At the hybrid DFT (HSE06) level, CuGeTe [#31] shows a conventional cell volume of 128.2 Å³ and a number of atoms in the cell of 6.
According to MACE-MPA-0 (machine-learned potential), NbTiS4 [#31] (remark: doubtful: it relaxed to a cell whose proportions differ from the given one's by over 8%) has a conventional cell volume of 240.8 Å³, a number of atoms in the cell of 12 and a volume per atom of 20.07 Å³.
According to PET-OMAD-S (machine-learned potential), ordered CdS0.5Te0.5 [#160] has a conventional cell volume (hexagonal axes, 12 atoms) of 350.9 Å³ and a volume per atom of 29.24 Å³.
According to r2SCAN+rVV10, Ge3Te2I2 [#166] has a conventional cell volume (hexagonal axes, Z = 3) of 633.8 Å³.